First-principles data

Calculations on VW2Se6 [P-31m, No. 162] with r2SCAN+rVV10 yield a unit cell volume (Z = 1) of 185.1 Å³. With r²SCAN, we obtain for BaRu2O8 [C2/m, No. 12] a unit cell volume of 360.1 Å³ and a number of atoms in the cell of 22. Calculations on cubic barium metastannate with DFT-LDA yield a unit cell volume (Z = 1) of 68.52 Å³. Calculations on Li4AgAu3S4 [C2/m, No. 12] with SevenNet-l3i5 (machine-learned potential) yield a unit cell volume of 474.1 Å³ and a number of atoms in the cell of 24.